Calculated properties

| crystal | space group | method | result | measured |
|---|---|---|---|---|
| Ir1 Zr2 | I4/mcm | DFT (r2SCAN) | volumetric mass density 10.19 g/cc; cohesive energy E_c 6.90 eV atom⁻¹; DOS(E_F) 0.97 per eV per atom | - |
| Co1 Sb1 V6 | Pm3̄ | DFT (r2SCAN) | volumetric mass density 7.36 g/cc; E_hull (compound itself excluded from the hull) 114 meV atom⁻¹; cohesive energy E_c 4.52 eV atom⁻¹; DOS(E_F) 1.27 per eV per atom | - |
| Zr3RhIr2Sn3 | P-62m | DFT (r2SCAN) | volumetric mass density 10.78 g/cc; E_hull (compound itself excluded from the hull) 10 meV atom⁻¹; cohesive energy E_c 6.00 eV atom⁻¹; DOS(E_F) 0.18 per eV per atom | - |
| cesium tetrachlorogallate | P4̄2₁c | DFT (PBE) | volumetric mass density 2.46 g/cc; E_hull (compound itself excluded from the hull) -102 meV atom⁻¹; cohesive energy E_c 3.09 eV atom⁻¹ | - |
| Mg5 Tl1 | Cm | DFT (r2SCAN) | volumetric mass density 3.86 g/cc; E_hull (compound itself excluded from the hull) 43 meV atom⁻¹; cohesive energy E_c 1.76 eV atom⁻¹; DOS(E_F) 0.38 per eV per atom | - |
| Cs1 F5 Ni1 O1 Ti1 | Imma | r2SCAN+U | volumetric mass density 4.24 g/cc; E_hull (compound itself excluded from the hull) 20 meV atom⁻¹ | - |
| zinc aluminum selenide | Fd3̄m | r2SCAN+rVV10 | volumetric mass density 4.92 g/cc; E_hull (compound itself excluded from the hull) 25 meV atom⁻¹; cohesive energy E_c 3.81 eV atom⁻¹ | density 4.84 g/cm³ (spinel, high-pressure phase, made at 4.5 GPa and 400 C, X-ray density) |
| yttrium metaborate | Ibam | r2SCAN+rVV10 | volumetric mass density 3.72 g/cc; E_hull (compound itself excluded from the hull) 4 meV atom⁻¹; cohesive energy E_c 7.01 eV atom⁻¹ | - |
| Ba2 F6 Hf1 O1 | C2/c | DFT (r2SCAN) | volumetric mass density 6.41 g/cc; cohesive energy E_c 5.86 eV atom⁻¹ | - |
| Cu1 Ga1 I4 | P4̄2c | r2SCAN+rVV10 | volumetric mass density 5.10 g/cc; E_hull (compound itself excluded from the hull) 13 meV atom⁻¹; cohesive energy E_c 2.60 eV atom⁻¹ | - |
| orthorhombic perovskite terbium scandate | - | DFT (r2SCAN) | volumetric mass density 6.80 g/cc; E_hull (compound itself excluded from the hull) 4 meV atom⁻¹ | - |
| K3 Rb1 S2 | Pn3̄m | DFT (r2SCAN) | volumetric mass density 2.09 g/cc; E_hull (compound itself excluded from the hull) 13 meV atom⁻¹; cohesive energy E_c 2.78 eV atom⁻¹ | - |
| F6 Si1 V1 | P3̄1c | r2SCAN+U | volumetric mass density 3.63 g/cc; E_hull (compound itself excluded from the hull) 8 meV atom⁻¹ | - |
| I1 Mo3 Se3 | R3̄ | DFT (r2SCAN) | volumetric mass density 6.63 g/cc; E_hull (compound itself excluded from the hull) -5 meV atom⁻¹; cohesive energy E_c 4.26 eV atom⁻¹; DOS(E_F) 0.41 per eV per atom | - |
| manganese monoxide | P4/nmm | DFT (r2SCAN) | volumetric mass density 5.00 g/cc; E_hull (compound itself excluded from the hull) 250 meV atom⁻¹; cohesive energy E_c 4.69 eV atom⁻¹ | MnO (Fm-3m): cohesive energy 918.8 kJ/mol (atomization enthalpy from thermochemical formation enthalpies); MnO (manganosite, periclase group, Fm-3m): density 5.365 g/cm³ |
| F1 O3 Ti2 | P4/mmm | DFT (r2SCAN) | volumetric mass density 4.28 g/cc; E_hull (compound itself excluded from the hull) 70 meV atom⁻¹; DOS(E_F) 0.23 per eV per atom | F1 O3 Ti2 (rutile, P42/mnm): density 4.26 g/cm³ (X-ray density, X-ray cell) |
| Cl6 Rb2 Sb1 | C2/m | DFT (r2SCAN) | volumetric mass density 3.13 g/cc; E_hull (compound itself excluded from the hull) 14 meV atom⁻¹; cohesive energy E_c 2.88 eV atom⁻¹ | - |
| Cl4 Hg1 Sr1 | I4̄2m | r2SCAN+rVV10 | volumetric mass density 4.28 g/cc; E_hull (compound itself excluded from the hull) 91 meV atom⁻¹; cohesive energy E_c 3.12 eV atom⁻¹ | - |
| Cl2 F1 Rb1 | P4/mmm | r2SCAN+rVV10 | volumetric mass density 2.79 g/cc; E_hull (compound itself excluded from the hull) 0 meV atom⁻¹; cohesive energy E_c 2.68 eV atom⁻¹ | - |
| Ge2 Ir1 Y1 | Immm | DFT (r2SCAN) | volumetric mass density 9.34 g/cc; E_hull (compound itself excluded from the hull) -29 meV atom⁻¹; cohesive energy E_c 5.62 eV atom⁻¹; DOS(E_F) 0.28 per eV per atom | - |
| Cu1 Fe1 La2 O6 | R3̄ | r2SCAN+U | volumetric mass density 6.94 g/cc; E_hull (compound itself excluded from the hull) -3 meV atom⁻¹ | - |
| Ge2SeS | R3m | optB86b-vdW | volumetric mass density 4.92 g/cc; E_hull (compound itself excluded from the hull) 22 meV atom⁻¹ | - |
| Be2 Ca1 Si2 | I4/mmm | r2SCAN+rVV10 | volumetric mass density 2.53 g/cc; cohesive energy E_c 4.20 eV atom⁻¹; DOS(E_F) 0.187 per eV per atom | - |
| Ga1 Mn2 Mo1 | I4/mmm | DFT (r2SCAN) | volumetric mass density 7.98 g/cc; cohesive energy E_c 3.82 eV atom⁻¹; DOS(E_F) 0.477 per eV per atom | - |
| CsUTaO6 | Imma | DFT (r2SCAN) | volumetric mass density 6.83 g/cc; E_hull (compound itself excluded from the hull) -10 meV atom⁻¹; cohesive energy E_c 6.55 eV atom⁻¹ | - |
| Ag3 F4 Fe1 O1 | Pc | r2SCAN+U | volumetric mass density 6.52 g/cc | - |
| bismuth telluride chloride | P6₃mc | r2SCAN+D4 | volumetric mass density 6.15 g/cc; E_hull (compound itself excluded from the hull) -32 meV atom⁻¹ | - |
| BaYbTe4 | P4/nbm | DFT (PBE) | volumetric mass density 6.56 g/cc; E_hull (compound itself excluded from the hull) 9 meV atom⁻¹; cohesive energy E_c 3.31 eV atom⁻¹; DOS(E_F) 0.25 per eV per atom | - |
| double perovskite barium magnesium tungstate | Fm3̄m | DFT (PBE) | volumetric mass density 7.04 g/cc; E_hull (compound itself excluded from the hull) -43 meV atom⁻¹; cohesive energy E_c 5.98 eV atom⁻¹ | - |
| FeCrF6 | Fm-3m | r2SCAN+U | volumetric mass density 3.27 g/cc | - |
| Ba2 Co2 O5 | Ima2 | r2SCAN+U | volumetric mass density 5.84 g/cc; DOS(E_F) 0.19 per eV per atom | - |
| B3 Co2 Ni4 | I4/mcm | DFT (r2SCAN) | volumetric mass density 8.29 g/cc; E_hull (compound itself excluded from the hull) 13 meV atom⁻¹; cohesive energy E_c 5.42 eV atom⁻¹; DOS(E_F) 0.49 per eV per atom | - |